Calculated properties

We ran HSEsol on a (11-20) film of MgSc2Au4In (about 12 Å thick ({110} on the underlying cubic axes), with Ga for the outermost In) and found that its calculated bandgap energy is 0.00 eV.
We ran r2SCAN + SOC on electrons in the conduction band of tetragonal lanthanum oxide fluoride and found that its thermopower S with 1e+18 carriers/cm³ at 900 K is -873 μV K⁻¹, its thermopower S with 1e+19 carriers/cm³ at 900 K is -675 μV K⁻¹, its thermopower S with 1e+20 carriers/cm³ at 900 K is -476 μV K⁻¹ and its thermopower S with 1e+21 carriers/cm³ at 900 K is -278 μV K⁻¹.